First-principles data

- BMg₃N₃ in P6₃/mmc, hexagonal: r2SCAN shifted to the HSE06 gap calculated absorption onset relative to the band gap 0.12 eV, direct absorption edge (α = 10 μm⁻¹) 5.12 eV, direct absorption coefficient at 589 nm 0.00 per μm, ideal solar cell efficiency for a 0.5 μm thick absorber with direct absorption only 7.9 %
- Th3P4-type Hf₃N₄: DFT-HSE06 calculated direct band gap 1.95 eV, ρ 13.08 g/cm3, energy above the convex hull of competing phases 84 meV/atom; vs lab value: band gap = 1.8 eV (cubic (c-Hf3N4)), density = 13.06 g/cm³ (cubic (c-Hf3N4))
- CuO₂ in R3̄m, rhombohedral, nanosheet, layer count 1: MACE-MPA-0 (machine-learned potential) (remark: doubtful: it includes the strain energy of another functional's geometry) ΔH_f -0.24 eV per atom
- AlIn₃P₃Sb in R3m, rhombohedral: PET-OMAD-S (machine-learned potential) stiffness matrix element C44 24.31 GPa, Poisson's ratio (Voigt–Reuss–Hill average) 0.302, empirical-model Hv 4.175 GPa, aggregate compressional wave velocity V_P 4.572 km/s, aggregate shear-wave velocity V_S 2.435 km/s, θ_D from the mean sound velocity 273.1 K
- AgCa₂O₄Sc in P4/mmm, tetragonal: DFT-r2SCAN ΔH_f -2.62 eV per atom
- scheelite O₄SrW in I4₁/a, tetragonal, Nb_W center: r2SCAN with HSE06 band edges (remark: further charges may be stable) (0/1-) charge transition level above the VBM 1.78 eV, (0/1-) charge transition level below the CBM 4.27 eV
- Ti5InSb2 in I4/mcm: DFT-r2SCAN distance between nearest indium atoms 2.69 Å, distance between nearest titanium atoms 2.69 Å, d_NN(Ti–Sb) 2.78 Å
- Br₆CsSmSr in P3̄1c, trigonal: r2SCAN+rVV10 ΔH_f -2.20 eV per atom